First-principles data

formula, symmetry, case, method, remark, result
TiCoPtGa, I-4m2, external pressure of 4 GPa, HSE06, -, lowest zone-center optical phonon frequency (negative if imaginary) 148.6 cm^-1
GaSe2, P-1, mobile holes (h⁺), r2SCAN + SOC, "The undoped crystal's own electrons and holes change the coefficient by 10 μV/K or more up to 10¹⁸ per cm³ at 600 K and up to 10¹⁹ at 900 K, and the second set's often at heavier doping and lower temperature too. Those values, of which some even have their sign reversed, hang on the gap, and on giving electrons and holes the same relaxation time. r2SCAN usually makes a gap too narrow. HSE06 gives these bands a gap of 1.34 eV", Seebeck coefficient S at room temperature and doping concentration 1e+18 cm⁻³ 674 μV K⁻¹; Seebeck coefficient S at room temperature and doping concentration 1e+19 cm⁻³ 476 μV K⁻¹; Seebeck coefficient S at room temperature and doping concentration 1e+20 cm⁻³ 280 μV K⁻¹; Seebeck coefficient S at room temperature and doping concentration 1e+21 cm⁻³ 99 μV K⁻¹